Computed values

DFT-r2SCAN predicts that Sc3Ag9Zn2 (Immm, #71) has a Sc 3d orbital occupancy per atom of 1.8, a normalized first moment of the occupied Sc 3d projected density of states about EF of -1.82 eV, an Ag 4d orbital occupancy per atom of 9.8, a normalized first moment of the occupied Ag 4d projected density of states about EF of -5.17 eV, a Zn 3d orbital occupancy per atom of 10 and a normalized first moment of the occupied Zn 3d projected density of states about EF of -7.56 eV. DFT-r2SCAN predicts that La6CN2F3 (C2/m, #12) has a N 2p orbital occupancy per atom of 3.8, a normalized first moment of the occupied N 2p projected density of states about EF of -3.40 eV, a F 2p orbital occupancy per atom of 5.5 and a normalized first moment of the occupied F 2p projected density of states about EF of -8.12 eV. r2SCAN+rVV10 predicts that BaMn2Bi2 (I4/mmm, #139) has a Bi 6p orbital occupancy per atom of 4.5 and a bismuth 6p band centre (filled states only, valence band top at zero) of -2.45 eV. DFT-r2SCAN predicts that Ti2Pd9Bi (P4/mmm, #123) has a Ti 3d orbital occupancy per atom of 2.6, a normalized first moment of the occupied Ti 3d projected density of states about EF of -2.86 eV, a Pd 4d orbital occupancy per atom of 9.3, a normalized first moment of the occupied Pd 4d projected density of states about EF of -3.32 eV, a Bi 6s orbital occupancy per atom of 1.7 and a normalized first moment of the occupied Bi 6s projected density of states about EF of -11.52 eV. DFT-r2SCAN gives MgAg4Zn2 (I4/mmm, #139) an Ag 4d orbital occupancy per atom of 9.9, a normalized first moment of the occupied Ag 4d projected density of states about EF of -5.23 eV, a Zn 3d orbital occupancy per atom of 10 and a normalized first moment of the occupied Zn 3d projected density of states about EF of -7.70 eV. DFT-r2SCAN gives Ca2ZrPt3Ge4 (P-4m2, #115) a Zr 4d orbital occupancy per atom of 3.1, a normalized first moment of the occupied Zr 4d projected density of states about EF of -2.13 eV, a Pt 5d orbital occupancy per atom of 9.0, a normalized first moment of the occupied Pt 5d projected density of states about EF of -3.79 eV, a Ge 4s orbital occupancy per atom of 1.5 and a normalized first moment of the occupied Ge 4s projected density of states about EF of -8.78 eV. r2SCAN+U predicts that CoCrO4H2 (P-3m1, #164) has a Co 3d orbital occupancy per atom of 7.2, a cobalt 3d band centre (filled states only, valence band top at zero) of -2.59 eV, a Cr 3d orbital occupancy per atom of 4.1, a chromium 3d band centre (filled states only, valence band top at zero) of -2.12 eV, an O 2p orbital occupancy per atom of 5.0 and an oxygen 2p band centre (filled states only, valence band top at zero) of -4.04 eV. DFT-r2SCAN predicts that Ho2Ni2In (Cmmm, #65) has an In 5p orbital occupancy per atom of 2.3 and a normalized first moment of the occupied In 5p projected density of states about EF of -2.15 eV. r2SCAN+rVV10 predicts that BaAl4Te7 (Pmn21, #31) has a Ba 5p orbital occupancy per atom of 6.0, a barium 5p band centre (filled states only, valence band top at zero) of -13.56 eV, an Al 3p orbital occupancy per atom of 1.8, a Te 5s orbital occupancy per atom of 1.7, a tellurium 5s band centre (filled states only, valence band top at zero) of -10.60 eV and a Te 5p orbital occupancy per atom of 4.5. DFT-r2SCAN gives ScTi2In4 (I4/mmm, #139) an In 5p orbital occupancy per atom of 2.4 and a normalized first moment of the occupied In 5p projected density of states about EF of -2.97 eV. DFT-r2SCAN predicts that CoNi8 (I4/mmm) has a Co 3d orbital occupancy per atom of 7.7, a normalized first moment of the occupied Co 3d projected density of states about EF of -3.20 eV, a Ni 3d orbital occupancy per atom of 8.8 and a normalized first moment of the occupied Ni 3d projected density of states about EF of -2.44 eV. r2SCAN+rVV10 gives RbSrAs (P4/nmm) a Rb 4p orbital occupancy per atom of 6.0, a rubidium 4p band centre (filled states only, valence band top at zero) of -11.90 eV, an As 4s orbital occupancy per atom of 1.8, an arsenic 4s band centre (filled states only, valence band top at zero) of -8.65 eV, an As 4p orbital occupancy per atom of 4.9 and an arsenic 4p band centre (filled states only, valence band top at zero) of -0.56 eV. r2SCAN+rVV10 gives C8H18S2Te (C2/c) a Te 5p orbital occupancy per atom of 3.8, a tellurium 5p band centre (filled states only, valence band top at zero) of -1.90 eV, a S 3p orbital occupancy per atom of 4.3 and a sulfur 3p band centre (filled states only, valence band top at zero) of -2.16 eV. DFT-r2SCAN predicts that Y6C2OSe3 (C2/m, #12) has a Se 4p orbital occupancy per atom of 4.6 and a normalized first moment of the occupied Se 4p projected density of states about EF of -4.48 eV. DFT-r2SCAN predicts that Rh2GeSb (P21/m, #11) has a Rh 4d orbital occupancy per atom of 8.4, a normalized first moment of the occupied Rh 4d projected density of states about EF of -2.86 eV, a Ge 4s orbital occupancy per atom of 1.4, a normalized first moment of the occupied Ge 4s projected density of states about EF of -9.04 eV, a Ge 4p orbital occupancy per atom of 2.6 and a normalized first moment of the occupied Ge 4p projected density of states about EF of -3.70 eV. r2SCAN+rVV10 gives Mn2PtTe6 (P-31m, #162) a Mn 3d orbital occupancy per atom of 5.5, a normalized first moment of the occupied Mn 3d projected density of states about EF of -3.42 eV, a Pt 5d orbital occupancy per atom of 8.9, a normalized first moment of the occupied Pt 5d projected density of states about EF of -4.15 eV, a Te 5s orbital occupancy per atom of 1.9 and a normalized first moment of the occupied Te 5s projected density of states about EF of -11.55 eV.